Fe4(PO4)3 in Cc; r2SCAN+U shifted to the HSE06 gap; principal refractive index at 589 nm (13° from a) 1.79; refractive index n for 589 nm light polarised at 38° to the c axis 1.82; b-axis refractive index at 589 nm 1.89
NpHCl2 in P63/mmc; r2SCAN+rVV10 shifted to the HSE06 gap; index of refraction at 589 nm for light polarized perpendicular to the c-axis 2.07; real part of the refractive index for E ∥ c at 589 nm 1.92
Ra$_{2}$SrV$_{2}$O$_{8}$ in #160; r2SCAN shifted to the HSE06 gap; index of refraction at 589 nm for light polarized perpendicular to the c-axis 1.99; real part of the refractive index for E ∥ c at 589 nm 2.01
C$_{24}$H$_{38}$Br$_{2}$NiO$_{2}$P$_{2}$ in #2; r2SCAN+rVV10 shifted to the HSE06 gap; principal refractive index at 589 nm (46° from a) 1.68; principal refractive index at 589 nm (19° from b) 1.77; refractive index n for 589 nm light polarised at 28° to the c axis 1.82
K$_{2}$ZrH$_{6}$ in #40; r2SCAN shifted to the HSE06 gap; refractive index along the a axis at 589 nm 2.01; b-axis refractive index at 589 nm 1.90; real part of the refractive index for E ∥ c at 589 nm 1.91
Ag$_{2}$AuInBr$_{6}$ in #146; r2SCAN+rVV10 shifted to the HSE06 gap; index of refraction at 589 nm for light polarized perpendicular to the c-axis 2.36; real part of the refractive index for E ∥ c at 589 nm 2.18
C$_{17}$H$_{13}$F$_{3}$O$_{2}$S in #2; r2SCAN+rVV10 shifted to the HSE06 gap; principal refractive index at 589 nm (47° from a) 1.66; principal refractive index at 589 nm (32° from b) 1.87; refractive index n for 589 nm light polarised at 36° to the c axis 1.97
Sr$_{2}$AlO$_{3}$Cl in #129; r2SCAN shifted to the HSE06 gap; index of refraction at 589 nm for light polarized perpendicular to the c-axis 1.81; real part of the refractive index for E ∥ c at 589 nm 1.82
Na$_{2}$HI in #129; r2SCAN shifted to the HSE06 gap; index of refraction at 589 nm for light polarized perpendicular to the c-axis 1.84; real part of the refractive index for E ∥ c at 589 nm 1.85
C$_{5}$H$_{6}$N$_{2}$S in #15; r2SCAN+rVV10 shifted to the HSE06 gap; b-axis refractive index at 589 nm 1.80; principal refractive index at 589 nm (22° from a) 1.97; refractive index n for 589 nm light polarised at 33° to the c axis 2.32
RbNa(SH)2 in I4/m; r2SCAN shifted to the HSE06 gap; index of refraction at 589 nm for light polarized perpendicular to the c-axis 1.81; real part of the refractive index for E ∥ c at 589 nm 1.76
RbSr$_{2}$NpO$_{6}$ in #14; r2SCAN shifted to the HSE06 gap + spin-orbit coupling; b-axis refractive index at 589 nm 1.93; RI at 589 nm (close to the ab-plane normal) 1.94; principal refractive index at 589 nm (9° from a) 1.97